NiAgPd2Au2 (#156) was studied in GGA-PBEsol, where its magnetization M equals 0.07 μ_B/atom.
PtCu5Zn3 (#44) was studied in r²SCAN, where its magnetization M equals 0.00 μ_B/atom.
Nb4CuGe3 (I4/mcm) was studied in r²SCAN, where its magnetization M equals 0.00 μ_B/atom.
Within r²SCAN, CaMnP2 (#129) is found to have a magnetization M of 0.00 μ_B/atom.